With CHGNet 0.3.0 (machine-learned potential), we obtain for hcp Cd [P63/mmc] (-3% biaxial strain in the (10-10) plane) a lowest zone-centre optic mode frequency (negative when imaginary) of 16.76 1/cm.